1. CaIrGe2 (space group Cmcm): r²SCAN ħω_p (intraband, unscreened) 4.53 eV, lowest unscreened intraband plasma energy over electric-field directions 3.47 eV, lowest plasmon frequency 17.05 eV, percentage of solar radiation absorbed by an opaque slab 47 %, visible light transmittance of a 10 nm film 33 %, width of the photon-energy range with hyperbolic dispersion 0.00 eV
2. Sc3Mg2Cu2 (space group Cmmm): r²SCAN ħω_p (intraband, unscreened) 3.90 eV, lowest unscreened intraband plasma energy over electric-field directions 2.86 eV, lowest plasmon frequency 12.47 eV, localised surface plasmon Q factor (−ε1/ε2) for 633 nm light 0.44, percentage of solar radiation absorbed by an opaque slab 36 %, visible light transmittance of a 10 nm film 33 %
3. LaMg2Zn2In2 (space group R-3m): r²SCAN ħω_p (intraband, unscreened) 3.86 eV, lowest unscreened intraband plasma energy over electric-field directions 2.92 eV, lowest plasmon frequency 11.98 eV, percentage of solar radiation absorbed by an opaque slab 43 %, visible light transmittance of a 10 nm film 17 %, width of the photon-energy range with hyperbolic dispersion 0.00 eV
4. FePS (space group Pmn2_1): r²SCAN ħω_p (intraband, unscreened) 1.53 eV, lowest unscreened intraband plasma energy over electric-field directions 0.95 eV, lowest plasmon frequency 22.45 eV, percentage of solar radiation absorbed by an opaque slab 57 %, visible light transmittance of a 10 nm film 29 %, width of the photon-energy range with hyperbolic dispersion 0.00 eV